First-principles data

r2SCAN+rVV10, harmonic gives HgInAsSe [R3m] a band-edge frequency ratio f_upper/f_lower of the first phononic bandgap calculated with r2SCAN (1 if no gap exists) of 1.11, a r2SCAN ZPE of 23.0 meV per atom and a r2SCAN phonon entropy S_ph(298 K) of 180.4 J/(mol K).

r2SCAN, harmonic gives Cu₃Ga₃SnSe₈ [P-4] a band-edge frequency ratio f_upper/f_lower of the first phononic bandgap calculated with r2SCAN (1 if no gap exists) of 1.08, a r2SCAN ZPE of 28.0 meV per atom and a r2SCAN phonon entropy S_ph(298 K) of 555 J/(mol K).